Computed values

Task: estimate the PBE result for rhombohedral As₅O₆F₃ (space group R3, #146).
Answer: total spin moment 0.00 μB/formula unit

Q: What does PBEsol give for trigonal Li₂Si₁₃C₁₃ (space group P3m1, #156)?
A: The total spin moment is 0.00 μB/formula unit.

Task: estimate the PBE result for Cr2BeB2 (space group P4/mbm).
Answer: total spin moment 1.53 μB/formula unit

Task: estimate the LDA result for rhombohedral Ba₆Os₂N₆O (space group R3̄, #148).
Answer: total spin moment 0.00 μB/formula unit

Task: estimate the r2SCAN+rVV10 result for RbZnBr3 (space group Pm-3m).
Answer: total spin moment 0.00 μB/formula unit

Q: What does r2SCAN+rVV10 give for BiAsO4 (space group P21/c)?
A: The total spin moment is 0.00 μB/formula unit.

Q: What does HSE06 give for TlBF4 (space group F-43m)?
A: The total spin moment is 0.00 μB/formula unit.

Q: What does r2SCAN+D4 give for tetragonal CeCoIn₅ (space group P4/mmm, #123) (remark: in its own antiferromagnetic order)?
A: The total spin moment is 0.00 μB/formula unit.

Task: estimate the r2SCAN result for trigonal Ac₂O₃ (space group P3̄m1, #164).
Answer: total spin moment 0.00 μB/formula unit

Q: What does HSE06 give for cubic CsBePO₄ (space group F4̄3m, #216)?
A: The total spin moment is 0.00 μB/formula unit.

Q: What does r2SCAN give for MnHg3Se4 (space group P-42m)?
A: The total spin moment is 0.00 μB/formula unit.

Task: estimate the r2SCAN+U result for triclinic Pb₈Fe₃F₂₄ (space group P1̄, #2) (remark: the magnetic order is undecided).
Answer: total spin moment 6.00 μB/formula unit